{"compound": "C13H15F3N2OS", "space_group": "P21", "method": "r2SCAN+rVV10", "electric field gradient Vzz at O [×10²¹ V/m²]": 14.5, "ηQ(O)": 0.41, "magnitude of e²qQ/h at the O site [MHz]": 8.97, "highest NQR transition frequency for O [MHz]": 2.61, "electric field gradient Vzz at S [×10²¹ V/m²]": -21.2, "ηQ(S)": 0.55}
{"compound": "SrNi5In", "space_group": "R-3m", "method": "r2SCAN", "electric field gradient Vzz at In [×10²¹ V/m²]": -0.70, "ηQ(In)": 0.00, "magnitude of e²qQ/h at the In site [MHz]": 13.1, "highest NQR transition frequency for In [MHz]": 2.18}
{"compound": "Rb2AgCaI5", "space_group": "Cmc21", "method": "r2SCAN+rVV10", "electric field gradient Vzz at Ag [×10²¹ V/m²]": 7.71, "ηQ(Ag)": 0.41, "electric field gradient Vzz at Ca [×10²¹ V/m²]": -1.18, "ηQ(Ca)": 0.69, "magnitude of e²qQ/h at the Ca site [MHz]": 1.16, "highest NQR transition frequency for Ca [MHz]": 0.236}
{"compound": "Mg3ZnO4", "space_group": "Cm", "method": "r2SCAN", "electric field gradient Vzz at Zn [×10²¹ V/m²]": 0.95, "ηQ(Zn)": 0.69, "magnitude of e²qQ/h at the Zn site [MHz]": 2.81, "highest NQR transition frequency for Zn [MHz]": 0.781}
{"compound": "InSe2", "space_group": "Cmcm", "method": "r2SCAN", "electric field gradient Vzz at In [×10²¹ V/m²]": 0.54, "ηQ(In)": 0.84, "magnitude of e²qQ/h at the In site [MHz]": 10.1, "highest NQR transition frequency for In [MHz]": 1.58}
{"compound": "Ti2Zn3Ga3", "space_group": "Pmmm", "method": "r2SCAN", "electric field gradient Vzz at Ti [×10²¹ V/m²]": 0.28, "ηQ(Ti)": 0.76, "magnitude of e²qQ/h at the Ti site [MHz]": 1.70, "highest NQR transition frequency for Ti [MHz]": 0.342}
{"compound": "NaLaGa4", "space_group": "P-6m2", "method": "r2SCAN", "electric field gradient Vzz at Na [×10²¹ V/m²]": 0.07, "ηQ(Na)": 0.00, "magnitude of e²qQ/h at the Na site [MHz]": 0.176, "highest NQR transition frequency for Na [MHz]": 0.088, "electric field gradient Vzz at La [×10²¹ V/m²]": 3.05, "ηQ(La)": 0.00}
{"compound": "Sc5Ru4Zn", "space_group": "P4/mmm", "method": "r2SCAN", "electric field gradient Vzz at Zn [×10²¹ V/m²]": -2.04, "ηQ(Zn)": 0.00, "magnitude of e²qQ/h at the Zn site [MHz]": 6.02, "highest NQR transition frequency for Zn [MHz]": 1.80}
{"compound": "AgMgVO4", "space_group": "Pnma", "method": "r2SCAN", "electric field gradient Vzz at V [×10²¹ V/m²]": -2.91, "ηQ(V)": 0.86, "magnitude of e²qQ/h at the V site [MHz]": 3.66, "highest NQR transition frequency for V [MHz]": 0.721}
{"compound": "Sc2TeSe", "space_group": "R-3m", "method": "r2SCAN", "electric field gradient Vzz at Se [×10²¹ V/m²]": -2.60, "ηQ(Se)": 0.00}
{"compound": "Nb2PtSe6", "space_group": "C2/m", "method": "r2SCAN+rVV10", "electric field gradient Vzz at Nb [×10²¹ V/m²]": 4.83, "ηQ(Nb)": 0.80, "magnitude of e²qQ/h at the Nb site [MHz]": 37.3, "highest NQR transition frequency for Nb [MHz]": 5.89}
{"compound": "Sc3CoRh2", "space_group": "P-3m1", "method": "r2SCAN", "electric field gradient Vzz at Co [×10²¹ V/m²]": -0.59, "ηQ(Co)": 0.16, "magnitude of e²qQ/h at the Co site [MHz]": 5.99, "highest NQR transition frequency for Co [MHz]": 1.28}